Calculated properties

crystal, symmetry, case, measured, functional, result
monoclinic Y3Cu7Zn2, "C2/m, no. 12", "Zr(Y) (16-fold site), 1 out of 9", -, vdW-DF3-opt1, density of electronic states g(E) within roughly 0.4 eV on either side of the Fermi level 0.619 states/eV per atom
monoclinic ZnSb2, "P21/c, no. 14", temperature: 300, -, r2SCAN meta-GGA, "c-axis phonon thermal conductivity κph at T = 300 K (Boltzmann transport equation, r²SCAN meta-GGA) 8.56 W/m·K"
tetragonal CdHg4Se2Te3, "I-4m2, no. 119", -, -, HISS, average volume per atom 32 Å3/atom
MgCuO2, P4/mmm, -, -, r2SCAN meta-GGA, lowest zone-center optical phonon frequency (negative if imaginary) -213.5 1/cm
Cu2ZnSnSe4, I-42m, -2% biaxial strain in the (110) plane, "unstrained Cu2ZnSnSe4 (tetragonal, I-4): band gap = 1.0 eV", HSE06 hybrid DFT, calculated bandgap energy 0.6 eV
tetragonal Pt8CuAg, "P4/m, no. 83", -, -, r2SCAN meta-GGA, ΔHf 0.0 eV atom⁻¹
NbZr2C, Cmcm, +2% biaxial strain in the (010) plane, -, PET-OMat-S (machine-learned potential), lowest zone-center optical phonon frequency (negative if imaginary) -38.68 1/cm
monoclinic NaLa2BiO6, "P21/c, no. 14", -, -, r2SCAN meta-GGA, E above hull 20 meV per atom; E_coh per atom 5.36 eV atom⁻¹; ρ 6.85 g/cm3; ΔHf (incl. SOC) -2.490 eV atom⁻¹
Mn2RuIr, P4/mmm, -, -, r2SCAN meta-GGA, ρλ product along the least favorable axis 12.3 ×10⁻¹⁶ Ω m²
orthorhombic TaPtSe5, "Cmcm, no. 63", -, -, r2SCAN+rVV10, shortest Pt–Se bond length 2.49 Å; shortest Ta–Se bond length 2.62 Å
ScInZnSe3, Cmcm, -, -, HSE06 hybrid DFT, calculated bandgap energy 1.8 eV
Sc2HfS5, Cmcm, -, -, r2SCAN+SOC, intrinsic σ/τ along the a axis at 900 K 8.9e-05 ×10¹⁸ per Ω m s; intrinsic b-axis conductivity normalised by the relaxation time τ at 900 K 0.00010 ×10¹⁸ per Ω m s; c-axis electrical conductivity per relaxation time σ/τ of the undoped material at 900 K 0.00032 ×10¹⁸ per Ω m s